Crystal, Space group, Method, Result
PdSnTh, "F-43m, cubic", SevenNet-l3i5 (machine-learned potential), cell volume (12 atoms) 315.1 Å³; volume per atom 26.26 Å³
IrNb7, "I4/mmm, tetragonal", HSE06, cell volume 274.3 Å³; number of formula units Z 2; volume per atom 17.14 Å³